Q: What does r2SCAN+rVV10 give for PuYCsBr6 [P-31c]?
A: The n-type DOS effective mass is 7.5 mₑ, the effective conduction band density of states (300 K) is 5.2e+20 per cm³, the energy difference from the first conduction band to the next with the same spin is 0.00 eV, the spin splitting between the conduction band edges is 0.14 eV, the hole DOS effective mass is 20 mₑ and the effective density of states for holes at room temperature is 2.3e+21 per cm³.

Task: estimate the DFT-r2SCAN result for CsGaH4 [Pnma].
Answer: n-type DOS effective mass 0.80 mₑ, effective conduction band density of states (300 K) 1.8e+19 per cm³, energy offset of the second conduction band from the first 0.31 eV, mh 3.9 mₑ, hole DOS effective mass 5.3 mₑ and effective density of states for holes at room temperature 3e+20 per cm³

Task: estimate the DFT-r2SCAN result for SnPb2F8 [C2/m].
Answer: n-type DOS effective mass 2.2 mₑ, effective conduction band density of states (300 K) 7.9e+19 per cm³, energy offset of the second conduction band from the first 1.71 eV, mh 2.4 mₑ, hole DOS effective mass 5.6 mₑ and effective density of states for holes at room temperature 3.3e+20 per cm³

Task: estimate the r2SCAN+rVV10 result for Cs2Cu2ZrS4 [C222].
Answer: n-type DOS effective mass 0.65 mₑ, effective conduction band density of states (300 K) 1.3e+19 per cm³, energy offset of the second conduction band from the first 0.47 eV, mh 4.4 mₑ, hole DOS effective mass 6.2 mₑ and effective density of states for holes at room temperature 3.8e+20 per cm³

Q: What does DFT-r2SCAN give for AgKH2 [I-42d]?
A: The n-type DOS effective mass is 1.2 mₑ, the effective conduction band density of states (300 K) is 3.1e+19 per cm³, the energy offset of the second conduction band from the first is 0.22 eV, the mh is 0.59 mₑ, the hole DOS effective mass is 0.62 mₑ and the effective density of states for holes at room temperature is 1.2e+19 per cm³.

Task: estimate the r2SCAN+U result for RhNiSr2O6 [I4/m].
Answer: n-type DOS effective mass 11 mₑ, effective conduction band density of states (300 K) 8.8e+20 per cm³, energy difference from the first conduction band to the next with the same spin 0.00 eV, mh 4.0 mₑ, hole DOS effective mass 12 mₑ and effective density of states for holes at room temperature 1e+21 per cm³

Task: estimate the r2SCAN+rVV10 result for RbGeVSe3 [P21/m].
Answer: n-type DOS effective mass 6.2 mₑ, effective conduction band density of states (300 K) 3.9e+20 per cm³, energy difference from the first conduction band to the next with the same spin 0.00 eV, spin splitting between the conduction band edges 0.84 eV, mh 0.58 mₑ and hole DOS effective mass 1.2 mₑ

Task: estimate the DFT-r2SCAN result for K2Ni2NpS4 [C2/m].
Answer: n-type DOS effective mass 3.7 mₑ, effective conduction band density of states (300 K) 1.8e+20 per cm³, energy difference from the first conduction band to the next with the same spin 0.14 eV, mh 4.5 mₑ, hole DOS effective mass 7.7 mₑ and effective density of states for holes at room temperature 5.4e+20 per cm³

Task: estimate the DFT-r2SCAN result for CrK2H5 [P4/mmm].
Answer: n-type DOS effective mass 2.5 mₑ, effective conduction band density of states (300 K) 1e+20 per cm³, energy difference from the first conduction band to the next with the same spin 0.88 eV, mh 39 mₑ, hole DOS effective mass 17 mₑ and effective density of states for holes at room temperature 1.7e+21 per cm³

Q: What does r2SCAN+U+rVV10 give for TiCsBr4 [C2/c]?
A: The n-type DOS effective mass is 11 mₑ, the effective conduction band density of states (300 K) is 9.4e+20 per cm³, the energy difference from the first conduction band to the next with the same spin is 0.00 eV, the spin splitting between the conduction band edges is 0.66 eV, the mh is 5.6 mₑ and the hole DOS effective mass is 7.6 mₑ.

Task: estimate the DFT-r2SCAN result for Ba4ZrO6 [R-3c].
Answer: n-type DOS effective mass 7.8 mₑ, effective conduction band density of states (300 K) 5.5e+20 per cm³, energy offset of the second conduction band from the first 0.07 eV, mh 1.6 mₑ, hole DOS effective mass 1.6 mₑ and effective density of states for holes at room temperature 5.1e+19 per cm³

Q: What does r2SCAN+U give for Sr11LaFe6Mo6O36 [P1]?
A: The n-type DOS effective mass is 3.0 mₑ, the effective conduction band density of states (300 K) is 1.3e+20 per cm³, the energy difference from the first conduction band to the next with the same spin is 0.21 eV, the spin splitting between the conduction band edges is 0.54 eV, the mh is 2.3 mₑ and the hole DOS effective mass is 3.3 mₑ.